r2SCAN+U+rVV10 gives MoOBr2 [P42/mcm] a spin polarisation of a current along its best direction of 0.00 %, a largest altermagnetic splitting of 0.00 eV, a mean altermagnetic splitting of 0.000 eV and a lead of the best altermagnetic order over the best other of -1.0 meV per magnetic atom.
r2SCAN meta-GGA predicts that Cu$_2$Hg$_3$P$_{10}$ [R3m] (remark: not an altermagnet) has a spin polarisation of a current along its best direction of 0.00 %, a largest altermagnetic splitting of 0.00 eV and a mean altermagnetic splitting of 0.000 eV.